Computed values

Compound, Symmetry, Theory, Remark, Result
Cd2(BF4)As, I-42d, r2SCAN+rVV10, -, net magnetic moment 0.00 μB/formula unit
MoVSe4, "P-6m2, No. 187", LDA+SOC, -, total spin moment 0.63 μB per formula unit
CsBa2Ir, "Cmcm, No. 63", optB86b-vdW, -, magnetic moment 0.00 μB/formula unit
CuCrCl4, "P4/mbm, No. 127", r2SCAN+U, -, total spin moment per formula unit 3.0 μB
ZrCoHg, "P-62m, No. 189", DFT-HSE06, doubtful; another spin order may be lower, total magnetic moment per formula unit 1.22 μB
Na2CS3, "P-62m, No. 189", DFT-r2SCAN, -, total magnetic moment per formula unit 0.00 μB
NiSn3, "P63/m, No. 176", r2SCAN+rVV10, -, net magnetic moment 0.00 μB per formula unit
HgTe2, "Pnnm, No. 58", r2SCAN+rVV10, -, total spin moment 0.00 μB per formula unit
Ni4IrCu4, I4/mmm, DFT-r2SCAN, -, net magnetic moment 2.45 μB per formula unit
Ti2NbVSe8, "Pmmm, No. 47", DFT-PBE, another spin order may be lower, magnetic moment per formula unit 1.32 μB
NaCoO2, "Pmmn, No. 59", DFT-PBEsol, another spin order may be lower, total spin moment 2.0 μB per formula unit
KNa2SnF8, "P2/m, No. 10", DFT-r2SCAN, -, magnetic moment per formula unit 0.00 μB
LuCoC, "P21/c, No. 14", DFT-r2SCAN, -, net moment per formula unit 0.00 μB
Ti5AuAl2, "I4/mmm, No. 139", DFT-r2SCAN, -, magnetic moment per formula unit 0.00 μB
TiMn2O6, P-31m, PBEsol+U, not the ground state, magnetic moment 6.00 μB/formula unit
AmO2, "Fm-3m, No. 225", DFT-PBEsol, -, net magnetic moment 5.00 μB/formula unit